DFT results

amorphous Si49H40N11 at 1.806 g/cm³ was studied in r2SCAN+rVV10 (remark: a learned potential made the glass), where its electronic dielectric constant equals 6.63 and its static dielectric constant equals 8.42.